First-principles data

Within hybrid DFT (HSE06), Ba3Sb2O8 in R-3m, #166 (+2.4% biaxial strain in the (0001) plane, other dimensions held) is found to have a calculated band gap Eg of 4.62 eV. Within r2SCAN+rVV10, C22H30CdCl2N10O6S2 in P-1, #2 is found to have an electric field gradient Vzz at Cl of 6.93 ×10²¹ V/m², an asymmetry parameter η of the Cl EFG tensor of 0.35, a Cl quadrupolar coupling constant CQ (absolute value) of 13.7 MHz and a highest pure quadrupole resonance frequency of chlorine of 6.98 MHz. Within SCAN, MnCdS2 in Cm, #8 (-0.5% biaxial strain in the (100) plane) is found to have a total magnetic moment per atom of 0.00 Bohr magnetons per atom. Within r2SCAN+rVV10, C8H20S2Si2 in P-1, #2 is found to have a formation energy from the elements of -0.17 eV atom⁻¹.